DFT results

CuGe2As3 [Cc] was studied in DFT-PBEsol, where its conventional cell volume (24 atoms) equals 523.7 Å³.